Computed values

Na3HoCl6 [P21/c, monoclinic]; r2SCAN; largest spin moment on one atom 3.874 μB